Calculations on LuGeO3 [#92] with derived from HSE06, and from the study of self-trapping (r2SCAN, with the carrier's self-interaction removed), with any spin-orbit correction yield a calculated band gap, with any spin-orbit shift, less the depth of the self-trapped electron's level of 2.75 eV.